| formula | space group | system | theory | result |
|---|---|---|---|---|
| orthorhombic Al$_{5}$O$_{3}$N$_{3}$ | Pmm2 | - | r2SCAN | strongest IR peak position 676 cm⁻¹; IR intensity of the most intense mode 1762 km/mol; total infrared absorption intensity 9044 km/mol; maximum polar LO phonon wavenumber 1083 cm⁻¹ |
| Sr3Ag2 | R-3 | - | r2SCAN | resistivity ρ at 300 K 42 μΩ-cm |
| monoclinic Ni$_{8}$Pt$_{2}$Sb | C2/m | - | r2SCAN | N(E$_{F}$) including spin-orbit coupling 1.17 per eV per atom |
| monoclinic BaUMoO$_{6}$ | C2/c | - | r²SCAN+U | spacing between the uppermost valence band and the next one of like spin 0.00 eV |
| rhombohedral ZnAlPSe | R3m | holes | r²SCAN + spin-orbit coupling | max. power factor/τ (T = 300 K) 13 ×10¹⁰ W/(m K² s); max. power factor/τ (T = 600 K) 42 ×10¹⁰ W/(m K² s); max. power factor/τ (T = 900 K) 77 ×10¹⁰ W/(m K² s) |
| tetragonal PtAg$_{4}$Zn$_{5}$ | P4/mmm | - | r2SCAN | CIELAB lightness 85; a* coordinate in CIELAB color space 3; CIE b* 7; chroma C* 7 |
| tetragonal CaTaRu$_{2}$ | P4/mmm | - | r2SCAN | average interband dielectric loss factor ε″ over the 800–2500 nm band 23 |
| Zr6C4As | Cmcm | - | r2SCAN | atomic volume 15 Å^3/atom |